[r2SCAN+U] Fe3Te3O9(TeO3) in #14: conventional cell volume = 1027 Å³, number of formula units Z = 4
[DFT (PBEsol)] Cs4PtNiH4 in #123: conventional cell volume (Z = 1) = 243.8 Å³
[r2SCAN meta-GGA] ZrTi2CuN in #123: conventional cell volume (5 atoms) = 73.35 Å³, volume per atom = 14.67 Å³
[r2SCAN+rVV10] LiCe3N3Te2 in #160: conventional cell volume (hexagonal axes) = 1082 Å³, number of atoms in the cell = 54, volume per atom = 20.03 Å³
[r2SCAN meta-GGA] Sc5Se4S in I4/m: conventional cell volume (20 atoms) = 398.1 Å³, volume per atom = 19.90 Å³
[WC] BaCuSF in #129: conventional cell volume = 147.9 Å³, number of formula units Z = 2
[rev-vdW-DF2] TiPtSe4 in P-3m1: conventional cell volume (Z = 1) = 129.1 Å³, volume per atom = 21.52 Å³
[DFT (PBEsol)] Cu3Al in #123: conventional cell volume = 48.05 Å³, number of formula units Z = 1
[DFT (PBEsol)] VFe5 in #10 (remark: doubtful): conventional cell volume (6 atoms) = 66.59 Å³
[r2SCAN meta-GGA] γ-P3N5: conventional cell volume = 148.9 Å³, number of formula units Z = 2
[r2SCAN meta-GGA] A15 Mo3Sn in #223: conventional cell volume (8 atoms) = 132.2 Å³
[DFT (PBE)] Al2SbAs in #115: conventional cell volume = 106.9 Å³, number of formula units Z = 1, volume per atom = 26.72 Å³
[DFT (PBEsol)] CdZnTe2 in R3m: conventional cell volume (hexagonal axes, 12 atoms) = 378.6 Å³
[r2SCAN meta-GGA] Ta2NbMoB4 in #38: conventional cell volume = 176.5 Å³, number of atoms in the cell = 16
[HSE06 hybrid DFT] Tl3InTiGeO10 in #6: conventional cell volume = 391.0 Å³, number of formula units Z = 2
[r2SCAN+D3(BJ)] InGa2B2As5 in R3m: conventional cell volume (hexagonal axes) = 595.8 Å³, number of formula units Z = 3
[r2SCAN meta-GGA] SrLiBi in P-6m2: conventional cell volume (Z = 1) = 91.29 Å³
[r2SCAN meta-GGA] VFe3Al4 in #139: conventional cell volume = 425.6 Å³, number of atoms in the cell = 32
[r2SCAN meta-GGA] Zn2Ge in Fm-3m: conventional cell volume = 211.8 Å³, number of formula units Z = 4, volume per atom = 17.65 Å³
[PET-OMat-S (machine-learned potential)] VC in P-6m2: conventional cell volume (2 atoms) = 18.39 Å³
[DFT (PBEsol)] Co3Ni4 in #139: conventional cell volume (14 atoms) = 144.9 Å³, volume per atom = 10.35 Å³
[r2SCAN meta-GGA] Er3Ru2GaGe2 in #36: conventional cell volume (Z = 4) = 625.0 Å³
[r2SCAN meta-GGA] Ca2PdCuN in #123: conventional cell volume = 89.10 Å³, number of atoms in the cell = 5
[DFT (PBEsol)] RbAuClF2 in C2/m: conventional cell volume = 485.9 Å³, number of atoms in the cell = 20
[AM05] TaTiFe4 in F-43m: conventional cell volume (24 atoms) = 295.1 Å³, volume per atom = 12.29 Å³
[r2SCAN+rVV10] ScZn3 in #194: conventional cell volume = 127.2 Å³, number of atoms in the cell = 8
[TM] VRh2 in #139: conventional cell volume (Z = 2) = 81.34 Å³, volume per atom = 13.56 Å³
[PET-MAD-S 1.6 (machine-learned potential)] Ag2CuAsSe4 in #42: conventional cell volume = 781.3 Å³, number of atoms in the cell = 32, volume per atom = 24.41 Å³
[r2SCAN+rVV10] antiperovskite Mg3AsN in #221: conventional cell volume (Z = 1) = 73.80 Å³
[r2SCAN meta-GGA] W3CrB4 in #38: conventional cell volume = 159.8 Å³, number of formula units Z = 2
[rVV10] Mg3Cd2ZnO6 in Amm2: conventional cell volume = 310.8 Å³, number of atoms in the cell = 24
[r2SCAN meta-GGA] BaMg2F6 in #123: conventional cell volume = 129.8 Å³, number of formula units Z = 1